In experiments on Pb0.5Sr0.5TiO3 (alloy), the refractive index is 2.27 (film, at 532 nm). Calculations on SrPbTi₂O₆ in Pmm2, no. 25 (in the CaPbTi₂O₆ lattice) with HSE06+BSE yield a binding energy of the lowest direct exciton of 0.497 eV, an energy of the lowest bright exciton of 4.051 eV and a refractive index at 589 nm with excitons of 2.308.

Calculations on RbLi2VO4 in I-42m (on the lattice of KLi2VO4) with HSE06+BSE yield a binding energy of the lowest direct exciton of 2.421 eV, an energy of the lowest bright exciton of 3.643 eV and a refractive index at 589 nm with excitons of 1.876.

With HSE06+BSE, we obtain for a (001)-oriented Ca₂AsH surface in P4/nmm, no. 129 (8.1 Å thin film) a binding energy of the lowest direct exciton of 0.505 eV and an energy of the lowest bright exciton of 1.591 eV.

Calculations on Ba₂LaTaO₆ in R3̄, no. 148 with HSE06+BSE (remark: doubtful) yield a binding energy of the lowest direct exciton of 0.843 eV, an energy of the lowest bright exciton of 4.677 eV and a refractive index at 589 nm with excitons of 2.129.

In experiments on unstrained PbGe4O9 (otjisumeite), the refractive index is 1.92 (single crystal, at 589 nm, least principal value). With G0W0+BSE, we obtain for gamma-PbGe₄O₉ (uniaxially strained by +2.4% along [100]) a binding energy of the lowest direct exciton of 0.834 eV, an energy of the lowest bright exciton of 4.647 eV and a refractive index at 589 nm with excitons of 2.051.

With HSE06+BSE, we obtain for C₂H₃P in Cmc2₁, no. 36 a binding energy of the lowest direct exciton of 2.525 eV and an energy of the lowest bright exciton of 3.938 eV.

With G0W0+BSE, we obtain for C₆H₂B₂Cl₂O₄ in P1̄, no. 2 (at 2 GPa) a binding energy of the lowest direct exciton of 1.392 eV, an energy of the lowest bright exciton of 4.293 eV and a refractive index at 589 nm with excitons of 1.780.

Calculations on H₃Se₂ in P1, no. 1 (at 2 GPa) with HSE06+BSE yield a binding energy of the lowest direct exciton of 0.990 eV, an energy of the lowest bright exciton of 2.899 eV and a refractive index at 589 nm with excitons of 2.548.

With HSE06+BSE, we obtain for NaLaZrO₄ in P4/nmm, no. 129 (remark: doubtful) a binding energy of the lowest direct exciton of 0.895 eV and a refractive index at 589 nm with excitons of 1.976.

As measured, unstrained SeO2 (P42/mbc) has a refractive index of 1.76 (at 589 nm). Calculations on SeO₂ in Pmc2₁, no. 26 (+1.5% isotropic strain within the (100) plane) with HSE06+BSE yield a binding energy of the lowest direct exciton of 1.366 eV, an energy of the lowest bright exciton of 4.179 eV, an onset of strong absorption (10 per μm) of 4.009 eV, a reflectance at 589 nm of 12.64 % and a refractive index at 589 nm of 2.104.

With HSE06+BSE, we obtain for SiH₃Cl in Cmc2₁, no. 36 (at 4 GPa) a binding energy of the lowest direct exciton of 0.869 eV, an energy of the lowest bright exciton of 5.749 eV and a refractive index at 589 nm with excitons of 1.920.

Calculations on Ba2CaF6 in Immm with HSE06+BSE yield a binding energy of the lowest direct exciton of 1.191 eV, an energy of the lowest bright exciton of 7.558 eV and a refractive index at 589 nm with excitons of 1.560.